First-principles data

With r2SCAN+D4, we obtain for AgBiSeBr$_{2}$ [Cmcm] a volume of 27.3 Å³ per atom. With PET-OMAD-S (machine-learned potential), we obtain for B$_{3}$N$_{2}$Sb [I$\bar{4}$m2] a volume of 9.6 Å³ per atom.